Computed values

Crystal, Symmetry, Theory, Result
Ga3Al2PSb4, Imm2, SevenNet-l3i5 (machine-learned potential), volume of the conventional unit cell (20 atoms) 553.1 Å³
V3B3C, Cmcm, r2SCAN, volume of the conventional unit cell 237.6 Å³; number of formula units Z 4